Formula & Symmetry & Method & Result \\
\hline
B4 MgO & - & PET-MAD-S 1.6 (machine-learned potential) & volume of the unit cell (4 atoms) 47.17 Å³; volume per atom 11.79 Å³ \\
tetragonal Ga1 O2 S1 Y1 & P4mm & DFT-PBEsol & cell volume V 76.14 Å³; number of atoms in the cell 5 \\